Calculated properties

compound	space group	system	theory	result
ordered Ga0.25Al0.75N	#115	uniaxial strain ε = +3% along [001]	SCAN	energy relative to the unstrained cell 6.033 meV/atom; uniaxial stress, positive in tension 6.297 GPa
titanium platinum silicide TiPt3Si4	#6	biaxially strained by -1.5% in the (001) plane	PBEsol	energy relative to the unstrained cell 5.462 meV/atom; mean in-plane stress, positive in tension -3.911 GPa